First-principles data

r²SCAN+U predicts that BaLa2CuO5 (space group I4cm) has a magnetic moment of 1.00 μB/formula unit.
DFT (r2SCAN) predicts that ScAl6 (space group Cmmm) has a total magnetic moment per formula unit of 0.00 μB.
DFT (r2SCAN) gives Y3Pt2Ga9 (space group Immm) a magnetic moment of 0.00 μB per formula unit.
TM predicts that RbCoO6Cl (space group P312) (remark: another spin order may be lower) has a magnetic moment per formula unit of 1.00 μB.
DFT-PBEsol gives FeGa4In (space group I4/mcm) (remark: another spin order may be lower) a net magnetic moment of 1.09 μB/formula unit.
DFT (r2SCAN) predicts that Re2TcO7 (space group I-4m2) has a magnetic moment of 1.14 μB/formula unit.
DFT (r2SCAN) gives KC3ON4H (space group C2/c) a magnetic moment per formula unit of 0.00 μB.
DFT (r2SCAN) predicts that double perovskite Ca2CoReO6 has a magnetic moment per formula unit of 0.00 μB.
r²SCAN+rVV10 gives NbSbO4 (space group Cc) a total magnetic moment of 0.00 μB per formula unit.
r²SCAN+rVV10 predicts that TlErP2Se6 (space group P21) (remark: 4f moments left out) has a magnetic moment of 0.00 μB/formula unit.
DFT (r2SCAN) predicts that PuIn3 (space group Pm-3m) has a net moment of 0.00 μB/formula unit.
DFT (LDA) gives Cs3RbRhO4 (space group Cm) (remark: another spin order may be lower) a net magnetic moment of 3.00 μB/formula unit.